Calculations on La2PdAuGe2 in #187 with r2SCAN yield a spectral width of the hyperbolic regime of 0.00 eV and a ⟨ε_2^inter⟩ (800–2500 nm) of 35. With r2SCAN, we obtain for Ba(NO3)Cl in #62 a N NQCC (absolute value) of 0.191 MHz, a highest N NQR frequency of 0.159 MHz, a zz component of the Cl electric-field-gradient tensor in its principal axis system of 0.50 ×10²¹ V/m², an EFG asymmetry (Cl) of 0.86, a Cl NQCC (absolute value) of 0.995 MHz and a highest Cl NQR frequency of 0.555 MHz. With r2SCAN+rVV10, we obtain for P42/mnm SnO2(100) on Fm-3m ScN(100) a W_sep of 1.51 J/m², a shortest distance across the interface of 2.05 angstrom and a dipole potential step across the interface of 2.50 eV. With r2SCAN, we obtain for Ca3Pd3Tl2Pb in #38 a Pd 4d electron count per atom (filled states) of 9.5, an occupied Pd 4d band center relative to the Fermi level of -2.88 eV, a Tl 6s electron count per atom (filled states) of 1.6, an occupied Tl 6s band center relative to the Fermi level of -6.68 eV, a Tl 6p electron count per atom (filled states) of 2.4 and an occupied Tl 6p band center relative to the Fermi level of -2.13 eV. Calculations on AgNbO4 in #13 with r2SCAN yield a calculated E_gap of 0.49 eV. Calculations on Pt3SiGe in Cmcm with LDA yield an electronic DOS in a window of about ±0.4 eV centered on the Fermi energy of 0.374 states/eV per atom. Calculations on SrIr2In5 in #71 with r2SCAN yield a spectral width of the hyperbolic regime of 0.00 eV and a ⟨ε_2^inter⟩ (800–2500 nm) of 33. With r2SCAN+U+rVV10, we obtain for CoAuF6 in #2 a total magnetic moment per atom of 0.00 μB per atom. Calculations on tetragonal PbTiO3(100) covered by monoclinic Al2O3(100) with r2SCAN+rVV10 yield a W_sep of 1.92 J/m², a shortest distance across the interface of 1.95 angstrom and a dipole potential step across the interface of 0.62 eV. Calculations on Y4W2Ge3C3 in #15 with r2SCAN yield a bandgap calculated with spin–orbit coupling (SOC) of 0.00 eV. With r2SCAN, we obtain for VFeRu in P-3m1 an imaginary dielectric function ε_2 (interband only) at 3 eV of 33 and an imaginary dielectric function ε_2 (interband only) at 5 eV of 9.7. With r2SCAN, we obtain for CaAl2TiO6 in #15 an energy spacing of the two uppermost valence bands of 0.00 eV. With r2SCAN, we obtain for KSnPS4 in #14 (T = 300 K) a percentage ratio of third-order to harmonic forces under classical thermal sampling of 18, a percentage contribution of four-phonon processes to the scattering of heat-carrying phonons of 17 and a percent of lattice heat conduction due to interband phonon tunneling of 49. With r2SCAN, we obtain for Hg2Ge2AsP3 in #5 an E_form of 0.00 eV atom⁻¹. Calculations on Mn2OsSi in #216 with HSE06 (remark: not the ground state) yield an E_form of -0.13 eV atom⁻¹. With r2SCAN, we obtain for anti-rutile dititanium nitride an α_a (300 K) of 5.6 10⁻⁶/K, a coefficient of linear thermal expansion (CLTE) parallel to b at 300 K of 5.6 10⁻⁶/K and an α_c(300 K) of 6.0 10⁻⁶/K. With HSE06, we obtain for Li2Mg2TeO6 in #12 a calculated min. direct gap of 5.51 eV, a bandgap calculated with spin–orbit coupling (SOC) of 5.09 eV and a calculated smallest same-k valence-to-conduction gap with SOC of 5.52 eV. Calculations on the (100) surface of MgAg2Zn in Fm-3m (ending in half a plane of MgZn over 2 Ag) with r2SCAN yield an average surface formation energy of 1.16 J/m² and an average of the principal surface stresses (mean of both faces, tension positive) of 1.2 N/m. With r2SCAN, we obtain for V2Ni8Ir in C2/m a density of states at the Fermi level with spin-orbit coupling of 0.90 per eV per atom and a SOC-corrected cohesive energy of 4.84 eV atom⁻¹. With r2SCAN+rVV10 with HSE06 band edges, we obtain for Sc2Se3(001)/SrTiO3(110) a valence band offset (Sc2Se3 relative to SrTiO3) of 1.73 eV and a conduction band offset (Sc2Se3 relative to SrTiO3) of -0.35 eV. Calculations on neutral germanium on the niobium site (Ge_{Nb}) in NbPtGe in #187 (36-site supercell, all Δμ = 0 relative to the elemental phases) with HSE06 (remark: doubtful: it includes the strain energy of another functional's geometry) yield an E_f of 1.71 eV. Calculations on the (320) face of ZnMnS2 in #33 with r2SCAN yield a γ_surf of 0.55 J/m². Calculations on Ta(110) deposited on baddeleyite-type HfO2(111) with r2SCAN+rVV10 yield an interfacial distance of 1.37 angstrom. Calculations on molybdenum sulfoselenide in #164 with r2SCAN+rVV10 yield a Mo 4d electron count per atom (filled states) of 5.2, a DOS-weighted average of E − E_VBM over occupied Mo 4d states of -3.49 eV, a Se 4p electron count per atom (filled states) of 4.2, a DOS-weighted average of E − E_VBM over occupied Se 4p states of -3.88 eV, a S 3p electron count per atom (filled states) of 4.3 and a DOS-weighted average of E − E_VBM over occupied S 3p states of -3.92 eV. Calculations on Ni2PdF8 in #12 with r2SCAN+U yield a Bader volume averaged over Ni sites of 8.8 Å3, a Bader volume averaged over Pd sites of 10.6 Å3 and a Bader volume averaged over F sites of 12.4 Å3. Calculations on YZrAu6 in #25 with r2SCAN yield an electronic density of states at the Fermi level N(E_F) of 0.39 per eV per atom. With r2SCAN+rVV10, we obtain for CsTlCeBr6 in #163 an E_hull of 74 meV per atom, an E_coh of 3.46 eV atom⁻¹, a volumetric mass density of 4.15 g/cm³ and a ΔH_f (incl. SOC) of -1.624 eV atom⁻¹. Calculations on C20H20Cl2N2O4 in P-1 with r2SCAN+rVV10 yield a calculated E_gap of 1.87 eV. With PBEsol+DMFT, we obtain for Sr2NiAuAl4 in #38 ((001) plane strained biaxially by -3%) a long-time d-shell moment in the paramagnet (maximum over sites) of 0.029 μB, a largest equal-time local magnetic moment of any d shell of 0.935 μB and a QP mass enhancement of 1.026. With r2SCAN with HSE06 band edges, we obtain for P on Si's site in Cu2ZnSiSe4 in Pmn21 a zero-phonon transition energy for hole capture by the q = 0 defect of 0.85 eV, a d_FC (hole capture, initial charge state 0) of 0.24 eV, an average phonon energy for hole capture in charge state 0 of 21 meV, a S (Huang–Rhys, lower bound) for h⁺ capture at q = 0 of 11.7, a ΔE_b (classical, nonradiative hole capture, q = 0) of 0.38 eV and a photoluminescence peak energy for radiative recombination of a valence-band hole with the defect in charge state 0 of 0.61 eV. With r2SCAN, we obtain for Na2BaOS in #63 a calculated min. direct gap of 3.16 eV. With r2SCAN, we obtain for Li2CeSc2Se6 in #12 an E_form of -1.80 eV atom⁻¹.